First-principles data

Au$_2$In (Cmc2$_1$)
functional: r²SCAN
energy above the convex hull: 3 meV atom⁻¹
E$_{coh}$: 3.27 eV/atom
total DOS at the Fermi energy: 0.27 per eV per atom
bare electronic specific heat coefficient γ: 1.89 mJ/(mol K²)
crystal density: 14.01 g cm⁻³
formation energy E$_f$ calculated with spin–orbit coupling (SOC): -0.186 eV/atom

La3MgPd12 (P4/mmm)
functional: r²SCAN
energy above the convex hull: 15 meV atom⁻¹
E$_{coh}$: 4.64 eV/atom
total DOS at the Fermi energy: 0.47 per eV per atom
bare electronic specific heat coefficient γ: 17.6 mJ/(mol K²)
crystal density: 10.05 g cm⁻³